First-principles data

[r2SCAN meta-GGA] Sr2InGa4Al3 [P-4m2]: permittivity at 633 nm (ε1) = 4.3, permittivity at 633 nm (ε2) = 32
[r²SCAN+rVV10] SbSn2Te [R-3m]: permittivity at 633 nm (ε1) = -17, permittivity at 633 nm (ε2) = 30
[r2SCAN meta-GGA] In5Ga5Bi [P-6m2]: permittivity at 633 nm (ε1) = -35, permittivity at 633 nm (ε2) = 29
[r2SCAN meta-GGA] AlInMg5 [P4/mmm]: permittivity at 633 nm (ε1) = -24, permittivity at 633 nm (ε2) = 22
[r2SCAN meta-GGA] C4CuSc3 [Immm]: permittivity at 633 nm (ε1) = 0.69, permittivity at 633 nm (ε2) = 11
[r²SCAN+rVV10] As3Ba2La4O2 [I4/mmm]: permittivity at 633 nm (ε1) = 5.3, permittivity at 633 nm (ε2) = 3.6
[r²SCAN+rVV10] NaAg2Cl4 [Imma]: permittivity at 633 nm (ε1) = 1.5, permittivity at 633 nm (ε2) = 1.1
[r2SCAN meta-GGA] CaGa4La [Immm]: permittivity at 633 nm (ε1) = -1.3, permittivity at 633 nm (ε2) = 16
[r2SCAN meta-GGA] BMgRu [Fddd]: permittivity at 633 nm (ε1) = 5.0, permittivity at 633 nm (ε2) = 21
[r2SCAN meta-GGA] LaNiAl [P21/c]: permittivity at 633 nm (ε1) = 3.9, permittivity at 633 nm (ε2) = 20
[r2SCAN meta-GGA] As2PuZr [R-3m]: permittivity at 633 nm (ε1) = 3.1, permittivity at 633 nm (ε2) = 13
[r2SCAN meta-GGA] Ca2InLaO [P4/mmm]: permittivity at 633 nm (ε1) = 4.2, permittivity at 633 nm (ε2) = 15
[r2SCAN meta-GGA] FeSc2Y [P4/mmm]: permittivity at 633 nm (ε1) = -2.4, permittivity at 633 nm (ε2) = 15
[r²SCAN+rVV10] GaLa3O [Pm-3m]: permittivity at 633 nm (ε1) = -11, permittivity at 633 nm (ε2) = 21
[r2SCAN meta-GGA] Rh5YZr4 [P4/mmm]: permittivity at 633 nm (ε1) = -1.8, permittivity at 633 nm (ε2) = 12
[r2SCAN meta-GGA] BaPt2Ga [Pmmn]: permittivity at 633 nm (ε1) = -5.0, permittivity at 633 nm (ε2) = 17